Computed values

Ca2Ge7O16 (P-4b2) by r2SCAN, harmonic → r2SCAN ratio of the top to the bottom of the first phonon gap (1 if gapless) 1.12, zero-point energy EZP from r2SCAN phonons 77.8 meV/atom, vibrational entropy S_vib at 298 K (r2SCAN) 420 J/(mol K)
Ba2Ag4ZnGa3 (P-4m2) by r2SCAN → hull distance 59 meV/atom, E_coh per atom 2.83 eV/atom, DOS at EF 0.68 per eV per atom, Sommerfeld parameter γ from the bare DOS at EF 16.1 mJ/(mol K²), volumetric mass density 6.96 g cm⁻³
a-Al–La–O–N (30.6 at.% Al, 11.3 at.% La, 48.2 at.% O and 9.9 at.% N) by r2SCAN+rVV10 (remark: a learned potential made the glass) → vibrational entropy at 300 K 2.03 k_B per atom, zero-point vibrational energy (ZPVE) 80.3 meV/atom
Mg3Sc4Se8 (C2/m) by r2SCAN → hull distance 50 meV/atom, E_coh per atom 4.47 eV/atom, DOS at EF 0.27 per eV per atom, Sommerfeld parameter γ from the bare DOS at EF 9.4 mJ/(mol K²), volumetric mass density 4.53 g cm⁻³
YCrTiO5 (Pbam) by r2SCAN+U → phonon contribution to the entropy (T = 50 K) 4.8 J/(mol K), phonon contribution to the entropy (T = 100 K) 25.6 J/(mol K), phonon contribution to the entropy (T = 200 K) 81.6 J/(mol K), phonon contribution to the entropy (T = 298 K) 133.6 J/(mol K), phonon contribution to the entropy (T = 600 K) 251.2 J/(mol K), phonon contribution to the entropy (T = 1000 K) 348.0 J/(mol K)
Sc2Nb3C4 (C2/m) by r2SCAN → hull distance 18 meV/atom, E_coh per atom 7.17 eV/atom, DOS at EF 0.34 per eV per atom, Sommerfeld parameter γ from the bare DOS at EF 7.29 mJ/(mol K²), volumetric mass density 5.94 g cm⁻³
Mg3BeSe4 (P-43m) by PET-OMAD-S (machine-learned potential) → mean linear thermal expansivity at 300 K 6.328 ×10⁻⁶ K⁻¹, Grüneisen coefficient at a temperature of 300 K 0.624, Cp at 300 K 179.92 J/(mol K), S at 298.15 K 243.68 J/(mol K)
Zr2RuZn (P4/mmm) by r2SCAN → hull distance 35 meV/atom, E_coh per atom 5.27 eV/atom, DOS at EF 0.33 per eV per atom, Sommerfeld parameter γ from the bare DOS at EF 3.16 mJ/(mol K²), volumetric mass density 8.11 g cm⁻³
Tb3Mn2C6 (P63/m) by r2SCAN → heat capacity at 50 K and constant volume 42 J/(mol K), heat capacity at 100 K and constant volume 96 J/(mol K), heat capacity at 200 K and constant volume 165 J/(mol K), heat capacity at 298 K and constant volume 202 J/(mol K), heat capacity at 600 K and constant volume 246 J/(mol K), heat capacity at 1000 K and constant volume 263 J/(mol K)
MgZn2Te3 (Cc) by r2SCAN+rVV10 → heat capacity at 50 K and constant volume 60.6 J/(mol K), heat capacity at 100 K and constant volume 106.2 J/(mol K), heat capacity at 200 K and constant volume 135.6 J/(mol K), heat capacity at 298 K and constant volume 142.8 J/(mol K), heat capacity at 600 K and constant volume 148.2 J/(mol K), heat capacity at 1000 K and constant volume 148.8 J/(mol K)
LaPd2Al10 (Fmmm) by r2SCAN → hull distance 60 meV/atom, E_coh per atom 4.13 eV/atom, DOS at EF 0.36 per eV per atom, Sommerfeld parameter γ from the bare DOS at EF 11.0 mJ/(mol K²), volumetric mass density 4.63 g cm⁻³
RhNi4Cu4(0 0 1) surface (I4/mmm), slab thickness = 3.5 Å by PBEsol+DMFT → electronic specific heat coefficient 180.18 mJ/(mol K²)
filled skutterudite EuRu4P12 by r2SCAN → hull distance 0.0 meV/atom, E_coh per atom 4.72 eV/atom, DOS at EF 0.20 per eV per atom, Sommerfeld parameter γ from the bare DOS at EF 8.2 mJ/(mol K²), volumetric mass density 5.87 g cm⁻³
colusite Cu13Ge3WS16 by r2SCAN → phonon contribution to the entropy (T = 50 K) 112 J/(mol K), phonon contribution to the entropy (T = 100 K) 333 J/(mol K), phonon contribution to the entropy (T = 200 K) 723 J/(mol K), phonon contribution to the entropy (T = 298 K) 1006 J/(mol K), phonon contribution to the entropy (T = 600 K) 1551 J/(mol K), phonon contribution to the entropy (T = 1000 K) 1964 J/(mol K)
Fe2CoPt8 (C2/m) by r2SCAN → hull distance 50 meV/atom, E_coh per atom 5.62 eV/atom, DOS at EF 0.71 per eV per atom, Sommerfeld parameter γ from the bare DOS at EF 18.5 mJ/(mol K²), volumetric mass density 17.94 g cm⁻³, formation enthalpy with spin-orbit coupling -0.193 eV/atom
Nb (Im-3m) by r2SCAN → relative spread of SC gap values 22 %, London penetration depth λL 34 nm, ξ 16 nm, renormalized Sommerfeld coefficient γ0(1 + λep) 8.5 mJ/(K² mol of formula units), density of states at the Fermi level for both spins 1.39 per eV per atom, plasma frequency ωp 9.3 eV; vs expt.: Sommerfeld coefficient = 7.79 mJ/(mol K²) (bcc), plasma energy = 7.91 eV (from infrared Drude fit, optical)